Computed values

Task: estimate the DFT (r2SCAN) result for pyrochlore Y2Ru2O7.
Answer: bulk modulus B 208 GPa

Q: What does DFT (r2SCAN) give for cubic Ba7La (Fm-3m)?
A: The bulk modulus B is 9 GPa.

Task: estimate the DFT (PBEsol) result for monoclinic In2GaAsSb2 (Cm).
Answer: bulk modulus B 60 GPa

Q: What does DFT (r2SCAN) give for hexagonal Ti2TaAlC2 (P63/mmc)?
A: The bulk modulus B is 181 GPa.

Q: What does DFT (r2SCAN) give for trigonal NaTlF4 (P3121)?
A: The bulk modulus B is 66 GPa.

Task: estimate the DFT (r2SCAN) result for tetragonal SrY2Ir2 (I4/mmm).
Answer: bulk modulus B 82 GPa

Task: estimate the r2SCAN+rVV10 result for Ba4Rh2CuZn (P-6m2).
Answer: bulk modulus B 22 GPa

Task: estimate the DFT (r2SCAN) result for orthorhombic Sc2CoP (Amm2).
Answer: bulk modulus B 107 GPa

Q: What does DFT (r2SCAN) give for tetragonal MgPt12In3 (P4/mmm)?
A: The bulk modulus B is 216 GPa.

Q: What does DFT (r2SCAN) give for La2NiOsO6 (R-3)?
A: The bulk modulus B is 182 GPa.

Task: estimate the DFT (r2SCAN) result for rhombohedral TbOF (R-3m).
Answer: bulk modulus B 151 GPa

Task: estimate the DFT (r2SCAN) result for Li3FeN2 (Ibam).
Answer: bulk modulus B 94 GPa